Compound; Theory; Remark; Result
Fm-3m Co2MnGe(110) on I-42d CuAlSe2(110); r2SCAN+rVV10 with HSE06 band edges; this method failed a lab check: a barrier's change between two metals on one substrate; "Ec − EF at the interface 0.452 eV; EF − Ev at the interface 1.86 eV"
IrSn on top of 4H-SiC (0001); r2SCAN with HSE06 band edges; this method failed its lab check; "Ec − EF at the interface 2.17 eV; EF − Ev at the interface 0.97 eV"
cubic TaIr3 (100) contact on tetragonal tin monoxide (001); r2SCAN+rVV10 with HSE06 band edges; this method failed a lab check: a barrier's change between two metals on one substrate; "Ec − EF at the interface -0.37 eV; EF − Ev at the interface 0.61 eV"
Fm-3m Co2FeAl(100) on P4/nmm PrOCl(001); r2SCAN+rVV10 with HSE06 band edges; "this method failed a lab check: a barrier's change between two metals on one substrate; 4f levels left out"; "Ec − EF at the interface 1.64 eV; EF − Ev at the interface 4.25 eV"
erbium antimonide on top of aluminum nitride (0001); r2SCAN with HSE06 band edges; "this method failed its lab check; 4f levels left out"; "Ec − EF at the interface 2.45 eV; EF − Ev at the interface 3.16 eV"
monolayer GaTe on Pt(110); r2SCAN+rVV10 with HSE06 band edges; this method failed a lab check: a barrier's change between two contacts, against spectra; "Ec − EF at the interface 0.884 eV; EF − Ev at the interface 1.239 eV"
NbH2 on ZnO(10-10); r2SCAN with HSE06 band edges; this method failed its lab check; "Ec − EF at the interface -0.03 eV; EF − Ev at the interface 2.53 eV"
cubic YZn (110) contact on chalcopyrite silver aluminum telluride (110); r2SCAN+rVV10 with HSE06 band edges; this method failed a lab check: a barrier's change between two metals on one substrate; "Ec − EF at the interface 0.75 eV; EF − Ev at the interface 1.21 eV"
titanium aluminide (101) on strontium fluoride (111) (fluorite type); r2SCAN+rVV10 with HSE06 band edges; -; Ec − EF at the interface 2.86 eV
tetragonal Hf3Ge2 (110) contact on orthorhombic CsS (101); r2SCAN+rVV10 with HSE06 band edges; this method failed a lab check: a barrier's change between two metals on one substrate; "Ec − EF at the interface 0.696 eV; EF − Ev at the interface 2.01 eV"
tetragonal tin (100) contact on orthorhombic lanthanum scandate (100), fit 2; r2SCAN+rVV10 with HSE06 band edges; this method failed a lab check: a barrier's change between two metals on one substrate; "Ec − EF at the interface 2.07 eV; EF − Ev at the interface 3.76 eV"
WC-type molybdenum phosphide (10-11) contact on perovskite gadolinium orthogallate (100); r2SCAN+rVV10 with HSE06 band edges; "this method failed a lab check: a barrier's change between two metals on one substrate; 4f levels left out"; "Ec − EF at the interface 2.22 eV; EF − Ev at the interface 3.61 eV"
P-3m1 Ta2C(0001) on F-43m InSb(111)A; r2SCAN+rVV10 with HSE06 band edges; this method failed a lab check: a barrier's change between two metals on one substrate; "Ec − EF at the interface 0.22 eV; EF − Ev at the interface -0.13 eV"
nickel antimonide on top of silicon (001); r2SCAN with HSE06 band edges; this method failed a lab check: a barrier's change between two nitrides or other such compounds on Si or Ge; "Ec − EF at the interface 0.535 eV; EF − Ev at the interface 0.584 eV"
monolayer MoTe2 on VTe2; r2SCAN+rVV10 with HSE06 band edges; this method failed a lab check: a barrier's change between two contacts, against spectra; "Ec − EF at the interface 0.981 eV; EF − Ev at the interface 0.395 eV"
cubic rhodium silicide (100) contact on orthorhombic Si2CN4 (100); r2SCAN+rVV10 with HSE06 band edges; this method failed a lab check: a barrier's change between two metals on one substrate; "Ec − EF at the interface 3.41 eV; EF − Ev at the interface 2.36 eV"
face-centered cubic silver (100) contact on thortveitite-type lutetium pyrosilicate (010), fit 2; r2SCAN+rVV10 with HSE06 band edges; this method failed a lab check: a barrier's change between two metals on one substrate; "Ec − EF at the interface 3.13 eV; EF − Ev at the interface 3.59 eV"
tetragonal copper dialuminide (110) contact on orthorhombic BaCu2Se2 (001); r2SCAN+rVV10 with HSE06 band edges; this method failed a lab check: a barrier's change between two metals on one substrate; "Ec − EF at the interface 1.19 eV; EF − Ev at the interface 0.50 eV"
hexagonal samarium (0001) contact on monoclinic zinc metasilicate (110); r2SCAN+rVV10 with HSE06 band edges; "this method failed a lab check: a barrier's change between two metals on one substrate; 4f levels left out"; "Ec − EF at the interface 1.21 eV; EF − Ev at the interface 4.34 eV"
ZrGa2 on top of gallium nitride (0001); r2SCAN with HSE06 band edges; this method failed its lab check; "Ec − EF at the interface 0.68 eV; EF − Ev at the interface 2.47 eV"
α-Al (110) contact on tetragonal copper gallium telluride (110); r2SCAN+rVV10 with HSE06 band edges; this method failed a lab check: a barrier's change between two metals on one substrate; "Ec − EF at the interface 0.842 eV; EF − Ev at the interface 0.358 eV"
WRh3 on top of aluminum nitride (0001); r2SCAN with HSE06 band edges; this method failed its lab check; "Ec − EF at the interface 3.34 eV; EF − Ev at the interface 2.27 eV"
cubic yttrium hexaboride (111) contact on tetragonal neodymium oxybromide (001); r2SCAN+rVV10 with HSE06 band edges; "this method failed a lab check: a barrier's change between two metals on one substrate; 4f levels left out"; "Ec − EF at the interface 1.77 eV; EF − Ev at the interface 3.73 eV"
Hf5Ge3 on top of InGaP2 (001); r2SCAN with HSE06 band edges; this method failed its lab check; "Ec − EF at the interface 0.87 eV; EF − Ev at the interface 0.87 eV"